Sc3TaN4 [P63/mmc] was studied in r²SCAN, where its crystal density equals 7.02 g/cm^3, its ΔE vs. competing phases equals 6 meV atom⁻¹, its cohesive energy equals 6.92 eV atom⁻¹ and its DOS at the Fermi level equals 0.06 per eV per atom.
Cr3Al [Pm-3n] was studied in r²SCAN, where its crystal density equals 5.23 g/cm^3, its cohesive energy equals 3.51 eV atom⁻¹ and its DOS at the Fermi level equals 0.37 per eV per atom.
Within r²SCAN, CoNi3Pt2 [#123] is found to have a crystal density of 14.01 g/cm^3, a ΔE vs. competing phases of 56 meV atom⁻¹, a cohesive energy of 5.06 eV atom⁻¹ and a DOS at the Fermi level of 1.03 per eV per atom.
BaYHf2N4 [#166] was studied in r²SCAN, where its crystal density equals 9.31 g/cm^3, its ΔE vs. competing phases equals 36 meV atom⁻¹, its cohesive energy equals 6.50 eV atom⁻¹ and its DOS at the Fermi level equals 0.18 per eV per atom.
When Na2Se (Fm-3m) is measured, the density is 2.63 g/cm³ (283 K) and the cohesive energy is 2.72 eV per atom (heats of formation). sodium selenide [#194] was studied in r²SCAN, where its crystal density equals 3.06 g/cm^3, its ΔE vs. competing phases equals 86 meV atom⁻¹ and its cohesive energy equals 2.74 eV atom⁻¹.
La3Mg7Tl4 [#12] was studied in r²SCAN, where its crystal density equals 6.30 g/cm^3, its ΔE vs. competing phases equals 10 meV atom⁻¹, its cohesive energy equals 2.63 eV atom⁻¹ and its DOS at the Fermi level equals 0.42 per eV per atom.
Within r²SCAN+rVV10, a-Ta0.69Zr0.25Hf0.06O2.345 (remark: a learned potential made the glass) is found to have a mass per unit volume of 7.277 g/cm^3, a Young's modulus of 105.821 GPa, a mean cation coordination number of 5.914, a mean nearest-neighbour bond distance of 2.014 Å and a per-atom formation energy of -3.198 eV atom⁻¹.
TiTa2Nb2S8 [#187] was studied in r²SCAN, where its crystal density equals 5.96 g/cm^3, its ΔE vs. competing phases equals 1 meV atom⁻¹, its cohesive energy equals 5.79 eV atom⁻¹ and its DOS at the Fermi level equals 0.25 per eV per atom.